r²SCAN+rVV10 gives C<sub>20</sub>H<sub>14</sub>CdN<sub>16</sub>S<sub>2</sub> (P-1, triclinic) an energy separation between the two highest valence bands of 0.00 eV.
TASK gives Ni<sub>2</sub>Au<sub>3</sub>CuSn<sub>6</sub> (P-31m, trigonal) (P-31m order with 33% unlike pairs) a N(E) within ~0.4 eV of E<sub>F</sub> of 0.346 states/eV per atom.
r²SCAN+D4 predicts that NaAlS<sub>2</sub> (R-3m, rhombohedral) has a mean atomic volume of 21 Å³ per atom.
Measurements on OsP2 (Pnnm) find a formation enthalpy of -31.5 kcal/mol, or -0.455 eV/atom (298 K). r²SCANh predicts that marcasite-type osmium diphosphide (Pnnm, orthorhombic) has an enthalpy of formation of -0.7 eV atom⁻¹.
HSE06 with spin–orbit coupling gives electrons in YBiTeO6 (P-31c) a peak thermoelectric power factor per relaxation time at 300 K for a thermopower magnitude of 100 μV/K or more of 14 ×10¹⁰ W/(m K² s).
r²SCAN predicts that Sr2Pt2In (C2/c) has an elastic constant C<sub>44</sub> of 27.5 GPa, an elastic constant C<sub>55</sub> of 34.4 GPa, an elastic constant C<sub>66</sub> of 31.5 GPa, an elastic constant C<sub>15</sub> of -9.6 GPa, an elastic constant C<sub>25</sub> of 1.6 GPa and an elastic constant C<sub>35</sub> of -6.1 GPa.
GGA-PBEsol predicts that MgCdZn3S5 (R3m) has an effective mass of electrons of 0.17 m_e.
r²SCAN gives Na<sub>4</sub>TaN<sub>3</sub> (Ibca, orthorhombic) an energy above the hull (EAH) of 0.0 meV atom⁻¹, an E<sub>coh</sub> per atom of 3.96 eV atom⁻¹, a theoretical density of 4.46 g/cm3 and an E<sub>form</sub> (SOC) of -0.626 eV atom⁻¹.